Computed values

With SCAN+rVV10, we obtain for AlGaTe2 in P-6m2, No. 187 a conventional cell volume of 247.1 Å³ and a number of formula units Z of 2.
Calculations on HgCdI2 in R3m with r2SCAN+rVV10 yield a volume of the unit cell (hexagonal axes) of 436.3 Å³, a number of atoms in the cell of 12 and a volume per atom of 36.36 Å³.
With PBE, we obtain for fluorite-type PtAl2 in Fm-3m a cell volume V (Z = 4) of 210.6 Å³.
Calculations on rutile-type manganese(II) fluoride with r2SCAN yield a unit cell volume of 77.88 Å³ and a number of formula units Z of 2.
Calculations on MnTiF6 in R-3 with PET-OMat-S (machine-learned potential) yield a cell volume (hexagonal axes) of 377.2 Å³ and a number of atoms in the cell of 24.
Calculations on GaInAl2Se6 in R3, No. 146 with SevenNet-0+D3(BJ) (machine-learned potential) yield a unit cell volume (hexagonal axes) of 656.7 Å³, a number of formula units Z of 3 and a volume per atom of 21.89 Å³.
Calculations on SbTeSe4 in P2/m, No. 10 with PBEsol yield a cell volume V of 156.5 Å³ and a number of atoms in the cell of 6.
Calculations on InPt7 in Fm-3m, No. 225 with BLYP yield a unit cell volume (Z = 4) of 548.6 Å³.
With PBE, we obtain for titanium disilicide in Fm-3m, No. 225 a cell volume V (Z = 4) of 210.4 Å³.
Calculations on Ta2BeNb3 in R-3m with HSE06 yield a unit cell volume (hexagonal axes) of 302.5 Å³ and a number of atoms in the cell of 18.
With PBEsol, we obtain for TaNbAs2O10 in Amm2 a cell volume V (28 atoms) of 414.5 Å³.
Calculations on Pb2Cd3Se5 in Imm2, No. 44 with PBEsol yield a unit cell volume of 634.7 Å³ and a number of atoms in the cell of 20.